DFT results

vacancy-ordered double perovskite Rb₂TeBr₆; DFT (PBEsol); unit-cell volume (36 atoms) 1230 Å³
Gd3SbO7 (Cmcm); DFT (r2SCAN); unit cell volume 603.2 Å³; number of formula units Z 4